Computed values

* Ir2B in Fdd2: r2SCAN distance between the nearest iridium and boron atoms 2.13 Å
* a-HfO2/Ba3Ir interface: r2SCAN (remark: a learned potential made the glass) workfunction of the detached gate metal 2.31 eV
* NiGeSe3 in C2/m, temperature: 300 K: r²SCAN+rVV10 cubic anharmonicity of the forces at classical thermal amplitudes as a percentage of the harmonic term 17, percentage contribution of four-phonon processes to the scattering of heat-carrying phonons 14, percentage of κ_lat carried by phonon coherences 1
* K4Cu2AsSb in Amm2: PBEsol (remark: without LO-TO splitting) highest Γ-point phonon frequency 278 cm⁻¹